Formula & Space group & Method & Result \\
\hline
CdHg2Zn3Te6 & Pmm2 & MACE-MPA-0 (machine-learned potential) & unit cell volume 398.9 Å³; number of atoms in the cell 12 \\
Mg(HSO4)F & Cc & r2SCAN+rVV10 & unit cell volume (Z = 4) 343.7 Å³ \\
Ta3NbCr4B8 & Cm & MACE-MPA-0 (machine-learned potential) & unit cell volume (32 atoms) 319.4 Å³ \\
Cs5AuSOSe & P4mm & DFT-PBEsol & unit cell volume 378.9 Å³; number of atoms in the cell 9 \\
ZrTiCu & I4mm & DFT (r2SCAN) & unit cell volume (Z = 2) 103.3 Å³; volume per atom 17.21 Å³ \\
CaCd5As4 & P-3m1 & BLYP & unit cell volume (Z = 1) 255.6 Å³ \\
Sr8Ir4CoPt3 & R3m & DFT (r2SCAN) & unit cell volume (hexagonal axes, Z = 3) 1598 Å³ \\
BaNi2Ga5 & Immm & hybrid DFT (HSE06) & unit cell volume (16 atoms) 291.0 Å³; volume per atom 18.19 Å³ \\
LiYbAs & Pnma & r2SCAN+rVV10 & unit cell volume 234.2 Å³; number of formula units Z 4; volume per atom 19.52 Å³ \\
Sr2ZrHfS6 & P-3m1 & SevenNet-0 (machine-learned potential) & unit cell volume 254.9 Å³; number of atoms in the cell 10; volume per atom 25.49 Å³ \\
Ni4SnGe3 & Pm & DFT (r2SCAN) & unit cell volume 113.4 Å³; number of formula units Z 1; volume per atom 14.18 Å³ \\
Be15WS16 & I-43m & DFT (r2SCAN) & unit cell volume 952.3 Å³; number of atoms in the cell 64; volume per atom 14.88 Å³ \\
MgCdZn4S2Se4 & P1 & SevenNet-l3i5 (machine-learned potential) & unit cell volume 286.9 Å³; number of formula units Z 1 \\
V2Co2PtNi3 & I4mm & DFT (r2SCAN) & unit cell volume 188.9 Å³; number of atoms in the cell 16 \\
HfPdCu & P4/mmm & MACE-MPA-0 (machine-learned potential) & unit cell volume 97.98 Å³; number of formula units Z 2 \\
SiC & I212121 & DFT (LDA) & unit cell volume (Z = 8) 170.1 Å³ \\
BaSr3Au4Pb4 & C2/m & vdW-DF2 & unit cell volume 804.7 Å³; number of formula units Z 2; volume per atom 33.53 Å³ \\
MgLaLuO4 & I4mm & MACE-MPA-0 (machine-learned potential) & unit cell volume 178.2 Å³; number of formula units Z 2; volume per atom 12.73 Å³ \\
Co2Al2Si & P-3m1 & MACE-MPA-0 (machine-learned potential) & unit cell volume (5 atoms) 64.88 Å³ \\
Au2Cd3 & R-3m & DFT (LDA) & unit cell volume (hexagonal axes) 272.7 Å³; number of formula units Z 3 \\
La2YSc3O9 & P-3m1 & MACE-MPA-0 (machine-learned potential) & unit cell volume (Z = 1) 203.2 Å³; volume per atom 13.55 Å³ \\
α-Ta2C & P-3m1 & PET-MAD-S 1.6 (machine-learned potential) & unit cell volume (Z = 1) 41.47 Å³ \\
Mg5ZnTi4V2N12 & C2/m & DFT (r2SCAN) & unit cell volume 466.6 Å³; number of formula units Z 2; volume per atom 9.720 Å³ \\
LuTaSe4 & P2/c & BEEF-vdW & unit cell volume 303.4 Å³; number of formula units Z 2 \\
B1 CeS & - & DFT (r2SCAN) & unit cell volume 183.9 Å³; number of formula units Z 4 \\
Ba4Cu4Co2O4Se3S & Amm2 & DFT-PBEsol & unit cell volume (36 atoms) 619.9 Å³; volume per atom 17.22 Å³ \\
Ga3PAs2 & P3m1 & PBE+D3(BJ) & unit cell volume (Z = 1) 133.8 Å³ \\
Na2HgCl4 & Cmmm & DFT-PBEsol & unit cell volume (14 atoms) 352.9 Å³ \\
LiNbO3-type LiTaO3 & - & PW91 & unit cell volume (hexagonal axes, Z = 6) 326.1 Å³ \\
Ti5Zn4Al & P4/mmm & DFT-PBEsol & unit cell volume (10 atoms) 150.0 Å³ \\
Be2Zn3S2Se3 & R3m & PET-OMAD-S (machine-learned potential) & unit cell volume (hexagonal axes, Z = 3) 569.2 Å³; volume per atom 18.97 Å³ \\
Ir2O3 & Pbcn & DFT (r2SCAN) & unit cell volume (20 atoms) 210.4 Å³ \\